{"compound": "(010) Sc4SbS3 surface", "space_group": "Cmmm", "method": "DFT (r2SCAN)", "surface energy per unit area [J/m2]": 0.53}
{"compound": "(010) Sr2CaAu surface", "space_group": "Pnma", "system": "15.5 Å thick", "method": "r²SCAN+SOC", "remark": "doubtful: it includes the strain energy of another functional's geometry", "surface energy per unit area [J/m2]": 0.46}
{"compound": "(103) Y3NiGa10 surface", "space_group": "Pmmm", "system": "treated as non-magnetic", "method": "DFT (r2SCAN)", "surface energy per unit area [J/m2]": 1.12}
{"compound": "Se2S", "space_group": "C2", "system": "(111) surface", "method": "r²SCAN+rVV10", "surface energy per unit area [J/m2]": 0.26}
{"compound": "(111) YbSn3 surface", "space_group": "Pm-3m", "system": "8.0 Å thick", "method": "BEEF-vdW", "remark": "doubtful: it includes the strain energy of another functional's geometry", "surface energy per unit area [J/m2]": 0.53}
{"compound": "Bi2MgTiO6", "space_group": "R3", "system": "(01-15) surface", "method": "DFT (r2SCAN)", "surface energy per unit area [J/m2]": 0.93}
{"compound": "(10-1) Na4Fe3AlO8 surface", "space_group": "P1", "method": "DFT (r2SCAN)", "remark": "may be polar", "surface energy per unit area [J/m2]": 1.19}
{"compound": "(001) BaSr2Ti2O7 surface", "space_group": "I4/mmm", "method": "DFT (r2SCAN)", "surface energy per unit area [J/m2]": 0.73}
{"compound": "LaNiAu2", "space_group": "Cmcm", "system": "(110) surface, 11.5 Å film", "method": "rev-vdW-DF2", "remark": "doubtful: it includes the strain energy of another functional's geometry", "surface energy per unit area [J/m2]": 1.36}
{"compound": "(112) AgAlSiSe4 surface", "space_group": "I-4", "method": "r²SCAN+rVV10", "surface energy per unit area [J/m2]": 0.52}
{"compound": "NpO2", "space_group": "Fm-3m", "system": "(110) surface, 3.8 Å film", "method": "r²SCAN+SOC", "remark": "doubtful: it includes the strain energy of another functional's geometry", "surface energy per unit area [J/m2]": 1.15}
{"compound": "(111) Gd2Te2O7 surface", "space_group": "Fd-3m", "method": "DFT (r2SCAN)", "remark": "perhaps lowered by a distortion", "surface energy per unit area [J/m2]": 0.17}
{"compound": "(10-17) Ti2W3C3 surface", "space_group": "R-3m", "method": "DFT (r2SCAN)", "surface energy per unit area [J/m2]": 1.98}
{"compound": "Nd3As2Se", "space_group": "Immm", "system": "(105) surface", "method": "DFT (r2SCAN)", "surface energy per unit area [J/m2]": 0.82}
{"compound": "(001) Ta3As surface", "space_group": "C2/c", "system": "Ta-terminated, with Ta and Ta beneath", "method": "DFT (r2SCAN)", "surface energy per unit area [J/m2]": 1.77}
{"compound": "(01-12) Cu3O2 surface", "space_group": "R-3m", "method": "DFT (r2SCAN)", "surface energy per unit area [J/m2]": 0.45}